{"formula": "NiInSn", "sg": "Ima2", "xc": "r2SCAN+rVV10", "remark": "doubtful: the cell and its end members may not have kept one structure", "alloy formation enthalpy from the I4/mcm parent compounds NiIn2 and NiSn2 [meV atom⁻¹]": -27.52}